DFT results

## tetragonal SrAl$_2$ZrO$_6$ (P4/mmm), at 2 GPa
DFT-PBE results
hole effective mass (harmonic mean over directions): 0.763 m0

## Ba2LuNbO6 (C2/m)
DFT-r2SCAN results
theoretical density: 7.19 g cm⁻³
formation energy with respect to competing phases: -85 meV/atom
E$_{coh}$: 6.60 eV per atom